r2SCAN meta-GGA run on SrMgZn2Ga (I4mm, tetragonal) finished: spectral width of the hyperbolic regime = 0.00 eV, average interband ε₂ between 800 and 2500 nm = 29
r2SCAN+U+rVV10 run on CsMoBr6 (C2/c, monoclinic) finished: rate of change of the band gap with pressure = -147 meV/GPa, calculated dE_g/d ln V = 2.27 eV, calculated volume deformation potential of the minimum direct band gap = 2.04 eV, d ln M/d ln V = -1.09, bulk modulus under hydrostatic loading = 15.4 GPa
r2SCAN+U run on Cu2CrO5 (I41/a) finished: bulk modulus = 96 GPa
r2SCAN meta-GGA run on MoNi6Ga (P4/mmm) finished: bulk modulus = 226 GPa
r2SCAN meta-GGA run on Ta3W(210) surface (Pm-3n, cubic) finished: work function Φ = 4.13 eV
r2SCAN+rVV10 run on CsCuO(100) with a triclinic HfZrO4(001) [baddeleyite (001)] overlayer finished: W_sep = 1.14 J m⁻², d_min (film–substrate) = 2.10 Å, interface dipole = 2.71 eV
RPBE run on BaCu4As3 (P4/mmm), (102) surface finished: energy of adsorption of OH (GGA-RPBE) = -0.30 eV, energy of adsorption of OOH (GGA-RPBE) = 2.85 eV, RPBE adsorption energy difference (OH minus OOH) = -3.153 eV
r2SCAN+U+rVV10 shifted to the HSE06 gap run on KSrMoCl6 (P-31c, trigonal) finished: direct optical absorption onset E_onset at 1 μm⁻¹ = 4.21 eV, calculated excess of the optical onset over the energy gap = 0.39 eV, direct optical absorption onset E_onset at 10 μm⁻¹ = 5.49 eV, α_dir(589 nm) = 0.00 per μm, ideal PCE at 0.5 μm absorber thickness (direct transitions only) = 0.0 %
r2SCAN+rVV10 run on C13H11N3O3 (Pc, monoclinic) finished: K/G = 3.05, v_l = 3.78 km/s, shear wave velocity = 1.80 km/s, mean sound speed = 2.03 km/s, Debye characteristic temperature = 287 K, κ_L,min = 0.93 W/(m·K)
mBJ run on Li8SnGeO8 (Amm2) finished: hole effective mass m_h* harmonically averaged over directions = 1.984 m0
r2SCAN meta-GGA run on NdNi2Sb2 (I4/mmm, tetragonal) finished: 400–700 nm absorption cross section per volume of a sphere in water in the small-particle limit = 19 μm²/μm³, 700–1350 nm absorption cross section per volume of a sphere in water in the small-particle limit = 6.0 μm²/μm³
HSE06 hybrid DFT run on rock-salt cadmium selenide (remark: doubtful) finished: calculated E_g^dir = 1.796 eV; vs measured: CdSe (P63mc): band gap = 1.7 eV (300 K)